DFT results

LDA gives a (11-20)-oriented ordered Sc2CS0.5Se0.5 surface in P-6m2 (3.4 Å film) a surface ionisation energy of 4.66 eV.
r2SCAN gives the (110) surface of Ta5Rh in P4/mmm (6.9 Å film) a N(E) within ~0.2 eV of EF of 1.190 states/eV per atom.
PBEsol predicts that Mg4ZrAg5 in P4/mmm (+0.5% biaxial strain in the (110) plane) has a N(E) within ~0.2 eV of EF of 0.473 states/eV per atom, a strain-induced change in total energy of 0.382 meV/atom and a direction-averaged in-plane stress σip (positive for tension) of 0.728 GPa.
r2SCAN gives AuInGeS3 in Cmcm a ΔE_hull of 81 meV/atom, a cohesive energy per atom of 3.48 eV per atom, a mass density of 6.16 g/cm3 and a SOC-corrected formation energy of -0.384 eV per atom.
r2SCAN with HSE06 band edges gives the point defect Br_S in AgPS in Pnma a number of unpaired electrons in the +1 charge state of 0.00, a number of unpaired electrons in the 0 charge state of 1 and a number of unpaired electrons in the -1 charge state of 0.00.
r2SCAN+rVV10 gives C3H9Cl3GaSb in Pnma an average QTAIM charge of Ga of 1.37 e, an average QTAIM charge of Sb of 1.22 e, an average QTAIM charge of C of -0.46 e, an average QTAIM charge of H of 0.07 e and an average QTAIM charge of Cl of -0.63 e.
r2SCAN gives AlTiN2 in P4/mmm (at 600 K) a median MFP of heat-carrying phonons of 17 nm, a median heat-carrier speed of 5.8 km/s and a median phonon scattering time for heat-carrying modes of 2.7 ps.
r2SCAN+U gives CrV2MoO6 in R3 (at 300 K) a phonon thermal conductivity in the a direction inside one 100 nm grain of 9.9 W/mK, a lattice contribution to the thermal conductivity along b within one grain of size 100 nm of 9.9 W/mK and a c-axis lattice thermal conductivity of a single 100 nm grain of 12 W/mK.
r2SCAN predicts that Sr2Au4Al3Ge in P-4m2 has an EFG Vzz (Sr) of 2.31 ×10²¹ V/m², a Sr-site field-gradient asymmetry parameter of 0.69, a Sr NQCC (absolute value) of 17.0 MHz, a highest NQR transition frequency for Sr of 2.73 MHz, an EFG Vzz (Ge) of -5.52 ×10²¹ V/m² and a Ge-site field-gradient asymmetry parameter of 0.00.
r2SCAN+rVV10 predicts that InGaHf3N3SeBr in P-3 has a V/N of 17.8 Å³/atom.
r2SCAN gives MgNb2Co2 in P4/mbm a bare conduction-electron plasma energy Ep of 2.22 eV, a minimum Drude plasma frequency over polarization directions of 2.08 eV, a lowest plasmon energy of 16.39 eV, a solar absorptance of an opaque sample of 42 %, a daylight transmittance of a 10 nm film of 15 % and a spectral extent of optical hyperbolicity of 0.00 eV.
a learned potential gives amorphous Al59Mg22Si19 oxide a ρ of 2.762 g/cm3, a number density of 82.084 atoms/nm³ and an average cation coordination number of 4.355.
r2SCAN gives ordered Hf2.5Zr0.5S4 in Pm an incompressibility of 102 GPa.
r2SCAN predicts that W4Mn in I4/m has a stiffness coefficient c16 of 0.9 GPa.
r2SCAN shifted to the HSE06 gap gives WFeSi in F-43m a long-wavelength refractive index of 4.77, a high-frequency dielectric constant ε∞ of 22.7, a n(589 nm) of 6.23, a direct absorption edge (α = 1 μm⁻¹) of 1.45 eV, a calculated absorption onset relative to the band gap of 0.86 eV and a direct absorption edge (α = 10 μm⁻¹) of 1.82 eV.
r2SCAN gives NaTl2Rh3O8 in R3m a ΔEf of -0.99 eV per atom.